{"compound": "TiHfN(11-20) slab", "space_group": "P3m1, no. 156", "system": "6.2 Å slab", "method": "SOGGA", "workfunction [eV]": 3.15}
{"compound": "tricobalt nitride(0001) slab", "space_group": "P6_322, no. 182", "system": "N termination above 3 Co", "method": "r2SCAN", "workfunction [eV]": 5.63}